Calculated properties

Formula  Space group  Theory  Result
Ta2VNb3C6  C2/m  PET-OMAD-S (machine-learned potential)  unit cell volume 256.3 Å³; number of atoms in the cell 24
baddeleyite-type tantalum oxide nitride  -  HSE06 hybrid DFT  unit-cell volume (Z = 4) 127.2 Å³; volume per atom 10.60 Å³
wurtzite indium mononitride  -  rSCAN  unit cell volume (4 atoms) 61.95 Å³
orthorhombic NaBaSr4GeSe5  #38  r2SCAN meta-GGA  unit cell volume (96 atoms) 2999 Å³
rhombohedral MgSO  #160  DFT (PBEsol)  cell volume (hexagonal axes) 129.3 Å³; number of atoms in the cell 9; volume per atom 14.37 Å³
rhombohedral Rb3Mo2I9  #160  r²SCAN+rVV10  unit cell volume (hexagonal axes, 42 atoms) 1681 Å³
langasite-type calcium tantalum gallium silicate  -  rev-vdW-DF2  unit cell volume (23 atoms) 286.1 Å³
monoclinic CaBe2As2  #12  PBE+D3  conventional cell volume 172.9 Å³; number of formula units Z 2; volume per atom 17.29 Å³
manganese(II) metasilicate clinopyroxene  -  r²SCAN+U  unit cell volume (Z = 8) 460.4 Å³
GaAlNP  Cm  DFT (PBEsol)  volume of the unit cell (24 atoms) 360.6 Å³; volume per atom 15.02 Å³
trigonal RbCu3SSe  #156  DFT (PBEsol)  unit cell volume 151.3 Å³; number of formula units Z 1; volume per atom 25.22 Å³
stangersite (SnGeS3)  #14  DFT (PBE)  unit cell volume (20 atoms) 566.8 Å³
rhombohedral WCu  #166  SevenNet-l3i5 (machine-learned potential)  volume of the unit cell (hexagonal axes, Z = 3) 87.06 Å³
tetragonal VBAsO  #129  SevenNet-0 (machine-learned potential)  unit cell volume 110.9 Å³; number of formula units Z 2; volume per atom 13.87 Å³
cubic Be4S3O  #215  MACE-MPA-0 (machine-learned potential)  cell volume (8 atoms) 98.55 Å³
triclinic LaRe3CoB4  #2  r2SCAN meta-GGA  unit cell volume (18 atoms) 227.5 Å³